DFT results

## PdTe2 (space group P-3m1)
optB88-vdW results
volume of the unit cell (Z = 1): 76.17 Å³

## Sn4S2SeTe (space group Pmm2)
rev-vdW-DF2 results
volume of the conventional unit cell (8 atoms): 215.3 Å³